NaAgCo2O3 [C2/c]; PBE+U; largest single-site spin moment (m$_{max}$) 2.590 μ_B
monoclinic HfTaTi$_{2}$O$_{8}$ [C2/m, monoclinic], +4.5% biaxial strain in the (001) plane; HSE06 hybrid DFT; largest single-site spin moment (m$_{max}$) 0.466 μ_B
monoclinic C$_{8}$H$_{5}$NiS$_{5}$ [P2$_{1}$, monoclinic]; HISS; largest single-site spin moment (m$_{max}$) 0.612 μ_B
tetragonal Rb$_{2}$MnCl$_{5}$Br [I4mm, tetragonal]; DFT-LDA; largest single-site spin moment (m$_{max}$) 2.805 μ_B